| crystal | space group | case | functional | lattice thermal conductivity along the a axis within a single 100 nm grain [W/m·K] | grain-interior phonon thermal conductivity parallel to b at 100 nm grain size [W/m·K] | grain-interior phonon thermal conductivity parallel to c at 100 nm grain size [W/m·K] |
|---|---|---|---|---|---|---|
| Na2PtC2 | P-3m1 | at 300 K | r2SCAN | 1.5 | 1.5 | 17 |